Calculated properties

When LuS2 (space group C2/m) is calculated with PBEsol (remark: without LO-TO splitting), the maximum zone-center phonon frequency (no LO-TO splitting) is 509 cm-1.
We ran r²SCAN on BaZrWO6 (space group P-31c) (remark: without LO-TO splitting) and found that its maximum zone-center phonon frequency (no LO-TO splitting) is 789 cm-1.